Simulation summary

formula & space group & system & observed & functional & electronic specific heat coefficient Cel/T [mJ/(mol K²)] \\
\hline
trigonal HfZrTiTe6 & P3m1, No. 156 & - & - & PBEsol+DMFT & 7.632 \\
cubic Nb6GeSb & Pm-3, No. 200 & - & - & PBEsol+DMFT & 31.240 \\
tetragonal ordered CoNiAs0.25P0.75 & I4mm, No. 107 & at 5 GPa & - & PBEsol+DMFT & 2.286 \\
orthorhombic BaNi2Si & Pmmn, No. 59 & - & - & PBEsol+DMFT & 4.948 \\
RuInS4 & P21/c & - & - & PBEsol+DMFT & 11.748 \\
tetragonal BaIrRhP2(100) surface & I-4m2, No. 119 & 3.9 Å film & - & PBEsol+DMFT & 18.425 \\
cubic NbO & Pm-3m, No. 221 & - & Sommerfeld coefficient 2.48 mJ/(mol K²) (ordered defect NaCl) & PBEsol+DMFT & 2.574 \\
monoclinic RhCoNi2Cu2 & Cm, No. 8 & - & - & PBEsol+DMFT & 81.54 \\
rhombohedral Ni3CuAl3 & R3m, No. 160 & - & - & PBEsol+DMFT & 17.493 \\
tetragonal VRuPt2 & P4/mmm, No. 123 & - & - & PBEsol+DMFT & 14.608 \\
orthorhombic IrNi6Ag5 & Immm, No. 71 & - & - & PBEsol+DMFT & 78.32 \\
hexagonal Cr4Al2SiC & P-6m2, No. 187 & at 6 GPa & - & PBEsol+DMFT & 33.320 \\
YTa2Ni2 & I4/mmm & - & - & PBEsol+DMFT & 18.460 \\
LuCo2Ge2 & Fmmm & - & - & PBEsol+DMFT & 9.005 \\
cubic TaMoNiAl & F-43m, No. 216 & - & - & PBEsol+DMFT & 3.400 \\
monoclinic NbW4 & C2/m, No. 12 & - & - & PBEsol+DMFT & 4.560 \\